CdVO3 (Pnma) | r²SCAN+D3(BJ) | conventional cell volume: 264.6 Å³ | number of formula units Z: 4
HfTiSn2O8 (Imm2) | MACE-MPA-0+D3(BJ) (machine-learned potential) | conventional cell volume (24 atoms): 287.6 Å³
Fe5Co3Ni2 (Cmmm) | PBEsol | conventional cell volume: 215.8 Å³ | number of formula units Z: 2 | volume per atom: 10.79 Å³
La2Ag5Al5 (Pmmm) | r2SCAN | conventional cell volume (Z = 1): 240.0 Å³
ScSn3Cl9 (R-3) | r²SCAN+rVV10 | conventional cell volume (hexagonal axes): 2152 Å³ | number of formula units Z: 6
ScCoAl (Amm2) | r2SCAN | conventional cell volume: 373.2 Å³ | number of atoms in the cell: 24
Ba2H3At (P-3m1) | r2SCAN | conventional cell volume (6 atoms): 147.2 Å³
NaLuBiI (P4/mmm) | PBE+D3(BJ) | conventional cell volume: 120.4 Å³ | number of formula units Z: 1
ZrAg4 (C2/m) | vdW-DF3-opt2 | conventional cell volume: 180.0 Å³ | number of atoms in the cell: 10
CoNi4Si10 (R-3m) | LDA | conventional cell volume (hexagonal axes, 45 atoms): 562.7 Å³
PdCu5 (P-62m) | HISS | conventional cell volume (6 atoms): 75.37 Å³ | volume per atom: 12.56 Å³
MnTiSb2 (P-3m1) | HSE12 | conventional cell volume (4 atoms): 89.64 Å³
SbS2 (C2/c) | PET-MAD-S 1.6 (machine-learned potential) | conventional cell volume: 585.1 Å³ | number of atoms in the cell: 24 | volume per atom: 24.38 Å³
K2CrSnF6 (I4/mmm) | r²SCAN+U | conventional cell volume: 345.4 Å³ | number of atoms in the cell: 20 | volume per atom: 17.27 Å³
LaAcO2Te (Cmcm) | HSE06 | conventional cell volume (20 atoms): 468.8 Å³ | volume per atom: 23.44 Å³
HfNi2B2 (I4/mmm) | r2SCAN | conventional cell volume (10 atoms): 100.8 Å³